First-principles data

Calculations on MnGe2F6 (space group C2/c) with r2SCAN+U yield an energy above the convex hull of 120 meV/atom and a ρ of 3.87 g cm⁻³.

With r²SCAN, we obtain for AuSbO4 (space group C2/c) an energy above the convex hull of 88 meV/atom, an E_coh of 3.69 eV atom⁻¹, a ρ of 6.39 g cm⁻³ and a SOC-corrected formation energy of -0.805 eV atom⁻¹.

Calculations on Mn3OF5 (space group C2/m) with r2SCAN+U yield an energy above the convex hull of 40 meV/atom and a ρ of 4.18 g cm⁻³.

Calculations on ScTeO3F (space group Pnna) with r²SCAN yield an energy above the convex hull of 0.0 meV/atom, an E_coh of 5.21 eV atom⁻¹, a ρ of 4.48 g cm⁻³ and a SOC-corrected formation energy of -2.586 eV atom⁻¹.

With r²SCAN, we obtain for Sr2AgTcO6 (space group P21/c) an energy above the convex hull of 17 meV/atom, an E_coh of 5.01 eV atom⁻¹ and a ρ of 5.76 g cm⁻³.

Calculations on V2Ir2GeSi (space group Pm) with r²SCAN yield an energy above the convex hull of 30 meV/atom, an E_coh of 6.01 eV atom⁻¹, a ρ of 10.23 g cm⁻³ and a SOC-corrected formation energy of -0.646 eV atom⁻¹.

Calculations on C21H16N2O (space group Cc) with r2SCAN+rVV10 yield an energy above the convex hull of 152 meV/atom, an E_coh of 5.36 eV atom⁻¹ and a ρ of 1.44 g cm⁻³.

Calculations on SeBrCl3 (space group Cc) with r2SCAN+rVV10 yield an energy above the convex hull of 23 meV/atom, an E_coh of 2.03 eV atom⁻¹ and a ρ of 3.23 g cm⁻³.

With r²SCAN, we obtain for HfRuZn4 (space group F-43m) an energy above the convex hull of 0.0 meV/atom, an E_coh of 3.47 eV atom⁻¹, a ρ of 10.55 g cm⁻³ and a SOC-corrected formation energy of -0.381 eV atom⁻¹.

Calculations on NbCs2I4Cl2 (space group I4/mmm) with r2SCAN+rVV10 yield an energy above the convex hull of 1 meV/atom, an E_coh of 3.33 eV atom⁻¹, a ρ of 4.43 g cm⁻³ and a SOC-corrected formation energy of -1.453 eV atom⁻¹.

With r²SCAN, we obtain for PtRb2H6 (space group Fm-3m) an energy above the convex hull of 0.0 meV/atom, an E_coh of 2.83 eV atom⁻¹, a ρ of 4.02 g cm⁻³ and a SOC-corrected formation energy of -0.476 eV atom⁻¹.

With r²SCAN, we obtain for GaAuO2 (space group R-3m) an energy above the convex hull of 3 meV/atom, an E_coh of 4.32 eV atom⁻¹, a ρ of 10.31 g cm⁻³ and a SOC-corrected formation energy of -1.327 eV atom⁻¹.